MgAu<sub>4</sub>Ca<sub>5</sub> (space group P4/mmm) / DFT-r2SCAN / volume of the conventional unit cell: 250.3 Å³ / number of atoms in the cell: 10
CSi<sub>3</sub> (space group P-4m2) / DFT-PBEsol / conventional cell volume: 58.29 Å³ / number of formula units Z: 1
Nb4Mo3Ir2 (space group P-3m1) / DFT-r2SCAN / volume of the conventional unit cell: 146.6 Å³ / number of atoms in the cell: 9
MgCa<sub>2</sub>Si<sub>2</sub>Se<sub>7</sub> (space group P-42<sub>1</sub>m) / DFT-PBEsol / volume of the conventional unit cell: 638.6 Å³ / number of formula units Z: 2 / volume per atom: 26.61 Å³
CdMg<sub>4</sub>O<sub>5</sub> (space group Immm) / DFT-PBE (remark: doubtful: the cell isn't fully relaxed) / unit cell volume: 214.3 Å³ / number of formula units Z: 2
Ta (space group Im-3m) / DFT-r2SCAN / unit cell volume (2 atoms): 36.17 Å³
wurtzite AlP (space group P63mc) / DFT-PBE / unit cell volume: 83.48 Å³ / number of atoms in the cell: 4 / volume per atom: 20.87 Å³
Ga<sub>2</sub>In<sub>3</sub>P<sub>2</sub>As<sub>3</sub> (space group Cm) / SevenNet-0 (machine-learned potential) / unit cell volume: 515.0 Å³ / number of formula units Z: 2 / volume per atom: 25.75 Å³
PbSnNa<sub>2</sub>I<sub>6</sub> (space group P4/m) / optB88-vdW / cell volume V (10 atoms): 463.0 Å³
NbMo2WS8 (space group Imm2) / GFN1-xTB (tight binding) / unit-cell volume: 411.3 Å³ / number of formula units Z: 2
Ti<sub>2</sub>Hf<sub>3</sub>Ge<sub>3</sub> (space group P6<sub>3</sub>/mcm) / PET-OMat-S (machine-learned potential) / cell volume: 284.2 Å³ / number of atoms in the cell: 16
TiPtSi2 (space group Pmn21) / PET-OMat-S (machine-learned potential) / cell volume: 116.4 Å³ / number of formula units Z: 2